CuIn3P2S2 (space group P-4m2), temperature: 300, mass of: S, mass: 127.6 by Boltzmann equation in r2SCAN, with S's mass set to 127.6 => orientation-averaged phonon thermal conductivity at room temperature from the Boltzmann transport equation using r²SCAN and a modified mass for one element 5.89 W m⁻¹ K⁻¹, largest principal value of the r2SCAN BTE lattice thermal conductivity tensor at room temperature with the mass of one element artificially altered 6.72 W m⁻¹ K⁻¹, κ_lat along the lowest-conductivity axis (T = 300 K, BTE, r²SCAN, mass of one atomic species changed) 4.21 W m⁻¹ K⁻¹, lattice thermal conductivity anisotropy κ_max/κ_min at room temperature with one element's mass changed (BTE, r2SCAN) 1.60, direction-averaged κ_L at room temperature without isotope scattering (r2SCAN phonon BTE, modified atomic mass for one element) 5.91 W m⁻¹ K⁻¹, average phonon linewidth-to-frequency ratio at room temperature from the r2SCAN Boltzmann transport equation with the mass of one element modified 1.96 %
Mg4VO5 (space group C2/m), temperature: 300, mass of: V, mass: 24.3 by Boltzmann equation in r2SCAN, with V's mass set to 24.3 (remark: without scattering by spins) => orientation-averaged phonon thermal conductivity at room temperature from the Boltzmann transport equation using r²SCAN and a modified mass for one element 32.72 W m⁻¹ K⁻¹, largest principal value of the r2SCAN BTE lattice thermal conductivity tensor at room temperature with the mass of one element artificially altered 35.53 W m⁻¹ K⁻¹, κ_lat along the lowest-conductivity axis (T = 300 K, BTE, r²SCAN, mass of one atomic species changed) 27.97 W m⁻¹ K⁻¹, lattice thermal conductivity anisotropy κ_max/κ_min at room temperature with one element's mass changed (BTE, r2SCAN) 1.27, direction-averaged κ_L at room temperature without isotope scattering (r2SCAN phonon BTE, modified atomic mass for one element) 35.63 W m⁻¹ K⁻¹, lattice thermal conductivity along the a axis at room temperature from the Boltzmann transport equation in r2SCAN with the atomic mass of one element changed 33.70 W m⁻¹ K⁻¹